DFT results

Compound, Symmetry, Case, Functional, Frequency below which heat is carried in 100 nm grains (50%) [cm-1], Frequency below which heat is carried in 100 nm grains (90%) [cm-1]
monoclinic BiFeO3, C2/c, temperature: 300 K, r²SCAN+U, 67, 295
ZnSnSbP, Cc, at 300 K, r²SCAN+rVV10, 55, 116